First-principles data

| compound | space group | system | method | remark | result | expt. |
|---|---|---|---|---|---|---|
| trigonal MgZnO₂ | P3m1, No. 156 | +1.5% uniaxial deformation along [0001] | DFT (PBEsol) | - | average transverse strain -0.465 % | - |
| 2H-silver aluminate | - | at 2 GPa | DFT (PBEsol) | - | frequency of the lowest Γ-point optical mode (negative values denote imaginary frequencies) 46.81 cm^-1; isotropic average of the lattice thermal conductivity tensor at 300 K 46.18 W/(m K); lattice contribution to the thermal conductivity normal to the c axis at 300 K 50.08 W/(m K); lattice thermal conductivity κL along c at 300 K 38.39 W/(m K); directionally averaged lattice thermal conductivity at 300 K without isotope scattering 46.77 W/(m K) | - |
| InSbTe3 | R3m | sheet, 1 layer | PBE+D3(BJ) | - | cleaving energy 0.5 J m-2 | - |
| CdAs2 | I4122 | -0.8% biaxial strain in the (001) plane | DFT (PBEsol) | - | frequency of the lowest Γ-point optical mode (negative values denote imaginary frequencies) 49.90 cm^-1; isotropic average of the lattice thermal conductivity tensor at 300 K 3.092 W/(m K); lattice contribution to the thermal conductivity normal to the c axis at 300 K 2.213 W/(m K); lattice thermal conductivity κL along c at 300 K 4.850 W/(m K); directionally averaged lattice thermal conductivity at 300 K without isotope scattering 3.109 W/(m K) | - |
| triclinic (HF)₄(ClF) | P1, No. 1 | - | r²SCAN+D4 | - | D_calc 1.72 g/cm^3 | - |
| hexagonal lanthanum monotelluride | P6₃/mmc, No. 194 | - | r2SCAN meta-GGA | - | D_calc 6.31 g/cm^3; cohesive energy per atom 4.86 eV atom⁻¹; DOS at the Fermi level 0.626 per eV per atom | LaTe (cubic, Fm-3m): density = 6.68 g/cm³ (theoretical density) |
| NiAs-type nickel(II) telluride | - | - | RPBE | doubtful | average Fermi velocity 4.530 10⁵ m/s | - |
| BaPbSn2O6 | P4/mmm | - | r2SCAN meta-GGA | doubtful: it includes the strain energy of another functional's geometry | E_form -2.1 eV atom⁻¹ | - |
| 10^19.6 cm⁻³ Nb-doped WS₂ from growth at 600 °C and anion share 0 | - | - | r²SCAN | in holes, at the solubility limit | log10 of the doping limit per cubic centimeter 19.52 | - |
| cubic LiAg | Pm3̄m, No. 221 | at the lattice parameters of MgAg | PBE+D3(BJ) | without LO-TO splitting | maximum zone-center phonon frequency (no LO-TO splitting) 271 cm^-1 | - |
| CsPb2F5 | I4/mcm | - | DFT (PBE) | - | net spin moment 0.0 μ_B/atom | - |
| tetragonal CsCuF₄ | P4/nmm, No. 129 | - | r2SCAN meta-GGA | - | D_calc 4.82 g/cm^3; ΔE vs. competing phases -23 meV per atom; cohesive energy per atom 3.55 eV atom⁻¹ | - |